Crystal & Symmetry & Case & Method & Remark & Result \\
\hline
Ti3Si4C7 & R3m & - & r²SCAN+D3(BJ) & - & hole mass (harmonic mean over directions) 0.755 m_e \\
CoZnAs (cobalt zinc arsenide) & P4/nmm, tetragonal & - & r2SCAN & - & energy of formation -0.14 eV/atom \\
Pd$_{3}$Si (palladium silicide) & Pnma, orthorhombic & - & r²SCAN+SOC & The undoped crystal's own electrons and holes change the coefficient by 10 μV/K or more up to 10²¹ per cm³ at 300 K, up to 10²¹ at 600 K and up to 10²¹ at 900 K, and the second set's often at heavier doping and lower temperature too. Those values, of which some even have their sign reversed, hang on the overlap, and on giving electrons and holes the same relaxation time & undoped Seebeck coefficient (c, 300 K) -10 μV/K; undoped Seebeck coefficient (c, 600 K) -5 μV/K; undoped Seebeck coefficient (c, 900 K) 1 μV/K \\
Sc-Ag-Zn-Al compound ScAgZnAl & F-43m, cubic & - & HSE06 & - & density of states within about 0.2 eV of the Fermi level 0.257 states/eV per atom; mean Fermi velocity 9.467 10⁵ m/s; shear modulus (Hill average) 37.65 GPa; Young's modulus (Hill average) 99.46 GPa; elastic constant C11 117.0 GPa; elastic constant C12 80.35 GPa \\
BaTaO$_{3}$ (barium tantalum oxide) & P6$_{3}$/mmc, hexagonal & - & r2SCAN & - & density 8.582 g/cm³; mean distance to the nearest neighbour 2.202 Å; lattice constant a 5.913 Å; lattice constant c 14.04 Å; mean distance from the Ta site to its 6 nearest neighbours 2.055 Å \\
BaSnV$_{2}$O$_{8}$ (barium tin vanadium oxide) & P-3m1, trigonal & - & r2SCAN & - & volume 16.4 Å³/atom \\
Hg3CrSe2F6 & P-3m1 & - & r²SCAN+U+rVV10 & - & net moment 0.17 μB/atom \\
Au-Sn compound Au$_{3}$Sn$_{4}$ & C2/m, monoclinic & - & PBEsol & - & volume 23.5 Å³/atom \\
Eu$_{2}$YbCoC$_{4}$ (europium ytterbium cobalt carbide) & C2/m, monoclinic & - & r2SCAN & - & states at Fermi level with spin-orbit coupling 1.02 per eV per atom \\
NdY$_{3}$S$_{6}$ (neodymium yttrium sulfide) & P2$_{1}$/m, monoclinic & (001) surface, 10.6 Å film & r2SCAN & - & largest spin moment on one atom 2.715 μB \\
Ca$_{2}$Al$_{2}$SiGeO$_{8}$F$_{2}$ & C2, monoclinic & - & PBEsol & - & longitudinal speed of sound in a polycrystal 7.553 km/s; transverse speed of sound in a polycrystal 4.259 km/s; elastic Debye temperature 632.4 K \\
As$_{2}$Se$_{3}$ & C2/m, monoclinic & Sn$_\text{As}$ defect, site 4i at 0.3 0 0.86, in the growth that favours it most & r²SCAN+rVV10 with HSE06 band edges & further charges may be stable & formation energy with Fermi level in mid gap 0.36 eV \\
Ag2NiRhO4 & P2/m & - & r²SCAN+U & - & plasma frequency 1.81 eV; rms Fermi velocity 1.94 ×10⁵ m/s; resistivity times mean free path 33.7 ×10⁻¹⁶ Ω m²; lowest plasma frequency 1.40 eV; highest plasma frequency 2.00 eV; resistivity times mean free path along best axis 27.1 ×10⁻¹⁶ Ω m² \\
Hf-Mn-Cu compound Hf$_{2}$MnCu & P4/mmm, tetragonal & - & r2SCAN & - & permittivity at 633 nm (ε1) 1.1; permittivity at 633 nm (ε2) 14 \\
BaSe3 & P-421m & O on Se's site, site 4e at 0.19 0.69 0.48, in the growth that favours it most & r²SCAN+rVV10 with HSE06 band edges & - & formation energy with Fermi level in mid gap 1.18 eV \\
K$_{2}$CrH$_{5}$ (potassium chromium hydride) & P4/mmm, tetragonal & - & r2SCAN & - & mean Bader charge (K) 0.82 e; mean Bader charge (Cr) 1.27 e; mean Bader charge (H) -0.58 e \\
HfZr$_{2}$TiN$_{4}$ (hafnium zirconium titanium nitride) & P4/mmm, tetragonal & spin-orbit: if heavy & Eliashberg theory (on r²SCAN's linear response, with PBEsol's spin-orbit correction) & - & superconducting temperature by isotropic Eliashberg theory in r2SCAN, with any correction for spin-orbit coupling 17.3 K; superconducting temperature by anisotropic Eliashberg theory in r2SCAN, with any correction for spin-orbit coupling 18.0 K; electron-phonon coupling λ 1.11; logarithmic mean energy of the phonons that couple 21.9 meV; Sommerfeld coefficient γ in r2SCAN, with any correction for spin-orbit coupling 14.71 mJ/(mol K²); London penetration depth without defects in r2SCAN, with any correction for spin-orbit coupling 37 nm \\
Ti-Nb-Mo compound TiNb$_{6}$Mo & Cmmm, orthorhombic & - & r2SCAN & - & hydrostatic bulk modulus 172 GPa \\
P4/nmm BaHfN2(001) on P3121 Se(10-10) & - & - & r²SCAN+rVV10 with HSE06 band edges & - & valence offset (film less substrate) 0.12 eV; conduction offset (film less substrate) 0.68 eV \\
V-Fe-Ir-Al compound VFeIrAl & F-43m, cubic & - & r2SCAN & - & nearest neighbours (Fe–Al) 2.57 Å; nearest neighbours (V–Ir) 2.57 Å \\
NbP & P-6m2 & - & r2SCAN & - & resistivity rise at 300 K 0.42 % per K; resistivity at 77 K 1.8 μΩ cm; resistivity of 8nm wire along best of three axes at 300 K 36 μΩ cm; current weighted mean free path at 300 K 20 nm; Drude lifetime at 300 K 44 fs; electronic thermal conductivity by Wiedemann Franz at 300 K 32 W/(m K) \\
CsScS$_{2}$ (cesium scandium sulfide) & R-3m, rhombohedral & (11-26) surface & r²SCAN+rVV10 & - & surface energy 0.59 J/m2 \\
Ag$_{3}$SbF$_{12}$ & P-1, triclinic & - & r2SCAN & - & gap slope with pressure 62.3 meV/GPa; computed gap slope with log volume -1.23 eV; computed least direct gap slope with log volume -1.06 eV; log moment slope with log volume -0.77; hydrostatic bulk modulus 19.7 GPa \\
AlGa$_{3}$P$_{2}$As$_{2}$ & P3m1, trigonal & at 4 GPa & GFN1-xTB (tight binding) & - & lowest optical phonon at the zone centre (negative if imaginary) 41.44 cm⁻¹ \\
Cr-Ni-Pd compound CrNi$_{2}$Pd & P4/mmm, tetragonal & - & r2SCAN & - & net moment 0.18 μB/atom \\
RuCu8 & I4/mmm & - & r2SCAN & - & density of states within about 0.2 eV of the Fermi level 0.644 states/eV per atom \\
CdZn$_{2}$Se$_{3}$ (cadmium zinc selenide) & P31m, trigonal & - & PBEsol & - & volume 24.2 Å³/atom \\
BaMg$_{2}$(PO$_{4}$)$_{2}$ & R-3, rhombohedral & at 600 K & r2SCAN & - & median free path (heat carriers) 3.6 nm; median speed (heat carriers) 3.1 km/s; median lifetime (heat carriers) 0.99 ps \\
Ti-Pd-Pt compound Ti$_{2}$PdPt$_{5}$ & Pbam, orthorhombic & - & r2SCAN & - & reflectance (450 nm) 67 %; reflectance (550 nm) 62 %; reflectance (633 nm) 63 %; reflectance (650 nm) 63 % \\
InN & F-43m & - & r2SCAN & - & colour CIELAB (L*) 52; colour CIELAB (a*) 0.00; colour CIELAB (b*) 1; colour CIELAB (C*) 1 \\
RbK3Tl4Cl8 & R-3m & - & r²SCAN+rVV10 shifted to the HSE06 gap & - & refractive index at 589 nm (across c) 1.84; refractive index at 589 nm (along c) 1.85 \\
c-BAs & - & C$_\text{As}$-H$_\text{i}$ complex & HSE06 & - & binding energy (positive if they attract) (Fermi level at the valence band's top) 1.93 eV; binding energy (positive if they attract) (Fermi level at mid-gap) 1.65 eV; binding energy (positive if they attract) (Fermi level at the conduction band's bottom) 0.52 eV; binding energy (positive if they attract) (between neutral defects) 2.56 eV \\